{"formula": "Hf2Co21B6", "sg": "Fm-3m", "case": "(111) surface", "xc": "RPBE", "H adsorption energy (RPBE) [eV]": -0.57, "RPBE-calculated adsorption energy E_ads for CH3 [eV]": 0.41, "H adsorption energy minus CH3 adsorption energy (RPBE) [eV]": -0.98}
{"formula": "Mg5RhPd5Pb", "sg": "I-4m2", "case": "(116) slab", "xc": "RPBE", "H adsorption energy (RPBE) [eV]": -0.53}